formula  symmetry  method  result
C12H12Cl4N2Pd  P-1, triclinic  r²SCAN+rVV10  hole mass (at 11° from [10−1]) 1.7 m_e; hole mass (at 3° from b) 9.8 m_e; hole mass (at 19° from [1−11]) 18 m_e
I1 La1 Se1(001)  Pmmn, orthorhombic  DFT (r2SCAN)  surface ionization energy 6.74 eV